Simulation summary

Calculations on a (0001) slab of zinc lead bismuth antimonide ZnPbBiSb (space group R3m, No. 160) with r²SCAN+rVV10 yield a γ$_{surf}$ of 0.41 J m-2.
With rVV10, we obtain for D03 Fe$_{3}$Ga a spin magnetic moment of Fe of 2.39 Bohr magnetons. In the lab, Fe3Ga (Fm-3m) shows an ordered moment of 2.18 μB (for Fe, 298 K, site D).
Calculations on the zirconium titanium nitride ZrTiN$_{2}$ (space group P4/mmm, No. 123) with r²SCAN yield a ρ$_{a}$(300 K) of 27 uOhm cm and a resistivity ρ$_{c}$ at T = 300 K of 22 uOhm cm.
With r²SCAN, we obtain for intermetallic MgZrRu$_{4}$ (space group F-43m, No. 216) (on the lattice of MgZrFe4) a mean nearest-neighbor separation of 2.618 Å and an avg. NN distance at the Ru site (6 neighbors) of 2.480 Å.
With LDA, we obtain for intermetallic Cu$_{3}$Pt$_{2}$Ni (space group P3m1, No. 156) a mean density of states in a window of roughly ±0.2 eV centred on E$_{F}$ of 0.902 states/eV per atom, a spin polarization near the Fermi level of -38.67 % and a largest local magnetic moment (spin contribution) of 0.371 Bohr magnetons.
With r²SCAN+rVV10, we obtain for the bismuth ruthenium oxide BiRu$_{2}$O$_{5}$ (space group Pnma, No. 62) a net magnetization of 0.00 μB/atom.
With HSE, we obtain for the potassium thallium lead oxide K$_{3}$Tl$_{3}$PbO$_{8}$ (space group R-3m, No. 166) a calculated direct gap E$_{g}$^dir of 2.27 eV, a calculated band gap with SOC of 2.15 eV and a calculated E$_{g}$^dir (with SOC) of 2.23 eV.
Calculations on C$_{16}$H$_{12}$N$_{8}$O$_{2}$ (space group P-1, No. 2) with PET-OMat-S+D3(BJ) (machine-learned potential) yield a lowest ω$_{opt}$(Γ) (< 0 if imaginary) of 53.05 cm-1.
Calculations on Na$_{2}$SrMg(PO$_{4}$)$_{2}$ (space group C2/c, No. 15) with r²SCAN yield a static relative permittivity of 9.2.
With r²SCAN, we obtain for Sr$_{3}$SiP$_{4}$ (space group Pnma, No. 62) (remark: without LO-TO splitting) a maximum zone-center phonon frequency (no LO-TO splitting) of 516 cm-1.
With rev-vdW-DF2, we obtain for In$_{2}$S$_{2}$Te (space group R3m, No. 160) a bulk modulus K of 34 GPa.
With r²SCAN, we obtain for ScZr2Bi (space group P4/mmm) (partner: MgO(001)) a work of adhesion to the (001) face of MgO calculated with the r²SCAN meta-GGA of 1.98 J m-2.
With r²SCAN, we obtain for the strontium ruthenium oxide SrRuO$_{4}$ (space group I4$_{1}$/amd, No. 141) a mean combined spin moment of each Ru atom and the polarization it induces of 2 Bohr magnetons.
With HSE, we obtain for the cadmium mercury telluride CdHg$_{3}$Te$_{4}$ (space group I-42m, No. 121) a calculated smallest direct gap of 0.278 eV.
Calculations on the copper manganese tungsten telluride Cu$_{2}$MnWTe$_{5}$ (space group C2, No. 5) with r²SCAN+rVV10 (remark: with spin-orbit coupling) yield a signed distance to the hull of all other phases (positive above) of 53 meV/atom.
With r²SCAN+rVV10, we obtain for a cubic Ag (100)/monoclinic Cu$_{2}$SiSe$_{3}$ (010) junction a shortest distance across the interface of 2.50 Å and an interface dipole barrier of -0.516 eV.
With r²SCAN, we obtain for intermetallic Pd$_{2}$PtZn$_{9}$ (space group P-1, No. 2) a density of states at the Fermi level with spin-orbit coupling of 0.21 per eV per atom.
Calculations on a cubic Al (111)/rhombohedral Sb$_{2}$Te$_{2}$Se (0001) junction with r²SCAN+rVV10 yield a shortest distance across the interface of 2.96 Å and an interface dipole barrier of -0.17 eV.
With r²SCAN+rVV10, we obtain for Bi3SeI7 (space group P3m1) a ΔE$_{hull}$ of 5 meV/atom, an atomisation energy per atom of 2.37 eV atom⁻¹, a ρ$_{calc}$ of 5.95 g/cm^3 and a spin-orbit-corrected formation energy per atom of -0.418 eV atom⁻¹.
With HSE, we obtain for Ti on Zr's site next to a vacancy of Zr in monoclinic ZrO2 (space group P21/c) (remark: some electrons of Ti_Zr–v_Zr(-5) may be the host's own; Ti_Zr–v_Zr(-5) may not be converged; Ti_Zr–v_Zr can rearrange into a lower defect; shallow levels aren't counted) a most negative thermodynamically stable charge state of -5 e.
With PET-MAD-S 1.6 (machine-learned potential), we obtain for beta-CuCNS (space group R3m, No. 160) a formation energy from the elements of 0.08 eV atom⁻¹.
With GGA-PBEsol, we obtain for CaCu5-type YCo$_{5}$ (+0.75% shear strain between [11-20] and [1-100]) a calculated band gap of 0.00 eV.
Calculations on intermetallic Au$_{6}$InSn (space group P-6m2, No. 187) with r²SCAN yield a 193 nm extinction coefficient of 1.688.
With r²SCAN, we obtain for C40 TaGe$_{2}$ a 5d-projected electron count per Ta site in the occupied bands of 4.2, an occupied Ta 5d band center relative to the Fermi level of -2.91 eV, a 4s-projected electron count per Ge site in the occupied bands of 1.3, an occupied Ge 4s band center relative to the Fermi level of -9.07 eV, a 4p-projected electron count per Ge site in the occupied bands of 2.7 and an occupied Ge 4p band center relative to the Fermi level of -4.37 eV.
Calculations on intermetallic FeCo$_{4}$ (space group I4/m, No. 87) with r²SCAN yield a shear modulus of elasticity of 110 GPa, an elastic modulus of 279 GPa, a Poisson ratio of 0.27, a ρ$_{calc}$ of 8.70 g/cm^3, a bulk modulus of 202 GPa and a universal elastic anisotropy index of 0.98.
Calculations on Nb2Pd3 (space group Immm) with GGA-PBEsol yield an atomic volume of 15.5 Å³ per atom.
Calculations on intermetallic Zr$_{3}$Cu$_{3}$Al$_{2}$ (space group P-62m, No. 189) with r²SCAN yield a g(E$_{F}$) of 0.80 per eV per atom.
Calculations on C$_{9}$H$_{18}$N$_{2}$O$_{2}$ (space group P-1, No. 2) with r²SCAN+rVV10 yield a ⟨V$_{Bader}$⟩(C) of 7.8 Å3, a ⟨V$_{Bader}$⟩(H) of 6.4 Å3, a ⟨V$_{Bader}$⟩(O) of 16.1 Å3 and a ⟨V$_{Bader}$⟩(N) of 13.4 Å3.
Calculations on the calcium nickel arsenide CaNi$_{4}$As$_{3}$ (space group P4/mmm, No. 123) with r²SCAN yield a spectral width of the hyperbolic regime of 0.00 eV and an interband ε$_{2}$ averaged over 800–2500 nm of 26.
With HSE06+SOC, we obtain for electrons in barium aluminum oxide Ba$_{3}$Al$_{4}$O$_{9}$ (space group P-1, No. 2) a Seebeck coefficient at 900 K and a carrier concentration of 1e+18 cm⁻³ of -531 μV K⁻¹, a Seebeck coefficient at 900 K and a carrier concentration of 1e+19 cm⁻³ of -335 μV K⁻¹ and a Seebeck coefficient at 900 K and a carrier concentration of 1e+20 cm⁻³ of -152 μV K⁻¹.
Calculations on C$_{16}$H$_{16}$N$_{2}$O$_{4}$S (space group P2$_{1}$, No. 4) with r²SCAN+rVV10 yield an electron effective mass along [100] of 3.7 m₀ and an electron effective mass m$_{e}$* along the b direction of 4.4 m₀.
With r²SCAN, we obtain for intermetallic MgPt$_{2}$Cu (space group Cmmm, No. 65) a magnitude of e²qQ/h at the Cu site of 5.57 MHz and a highest ν$_{NQR}$(Cu) of 2.79 MHz.